Calculated properties

- orthorhombic RuB<sub>2</sub>(001)/monoclinic In<sub>2</sub>Si<sub>2</sub>O<sub>7</sub>(110): r2SCAN+rVV10 with HSE06 band edges (remark: this method failed a lab check: a barrier's change between two metals on one substrate) n-type Schottky barrier 1.18 eV, p-type Schottky barrier 3.60 eV
- NiSi/CdTe(001) interface: r2SCAN with HSE06 band edges (remark: this method failed a lab check: a barrier's change between two contacts on one III–V crystal; this method failed a lab check: a barrier's change between two nitrides or other such compounds on Si or Ge) n-type Schottky barrier 0.51 eV, p-type Schottky barrier 0.73 eV
- CoSi<sub>2</sub>/3C-SiC(110) interface: r2SCAN with HSE06 band edges (remark: this method failed its lab check) n-type Schottky barrier 0.53 eV, p-type Schottky barrier 1.69 eV; vs expt.: CoSi2 on SiC: Schottky barrier for electrons 1.05 eV (n-type, lightly doped), Schottky barrier for holes 1.9 eV (p-type, lightly doped)
- tetragonal SrNb<sub>4</sub>O<sub>6</sub>(001)/rhombohedral RbSmSe<sub>2</sub>(11-20): r2SCAN+rVV10 with HSE06 band edges (remark: this method failed a lab check: a barrier's change between two metals on one substrate; 4f levels left out) n-type Schottky barrier 0.151 eV, p-type Schottky barrier 2.36 eV
- NbCr2 on GaN(0001): r2SCAN with HSE06 band edges (remark: this method failed its lab check) n-type Schottky barrier 0.27 eV, p-type Schottky barrier 2.88 eV
- cubic TmAu(110)/cubic AlSb(110): r2SCAN+rVV10 with HSE06 band edges (remark: this method failed a lab check: a barrier's change between two metals on one substrate; 4f levels left out) n-type Schottky barrier 0.872 eV, p-type Schottky barrier 0.682 eV
- ReSi/Si(111) interface, with interfacial Er: r2SCAN with HSE06 band edges (remark: this method failed its lab check; 4f levels left out) n-type Schottky barrier 0.26 eV, p-type Schottky barrier 0.86 eV
- P21212 Pd7Se4(100) on Fd-3m La2Hf2O7(110): r2SCAN+rVV10 with HSE06 band edges (remark: this method failed a lab check: a barrier's change between two metals on one substrate) n-type Schottky barrier 3.09 eV, p-type Schottky barrier 2.82 eV
- Tl(0001)/baddeleyite-structured HfO<sub>2</sub>(111) interface: r2SCAN+rVV10 with HSE06 band edges n-type Schottky barrier 1.26 eV
- cubic TiC(100)/monoclinic Ba<sub>2</sub>TiO<sub>4</sub>(001): r2SCAN+rVV10 with HSE06 band edges (remark: this method failed a lab check: a barrier's change between two metals on one substrate) n-type Schottky barrier 3.18 eV, p-type Schottky barrier 2.59 eV
- Zr3Ir on AlGaN2(000-1): r2SCAN with HSE06 band edges (remark: this method failed its lab check) n-type Schottky barrier 2.16 eV, p-type Schottky barrier 2.02 eV
- cubic TiW(100) [bcc (100)]/cubic Ge(100): r2SCAN+rVV10 with HSE06 band edges (remark: this method failed a lab check: a barrier's change between two metals on one substrate) n-type Schottky barrier 0.72 eV, p-type Schottky barrier -0.05 eV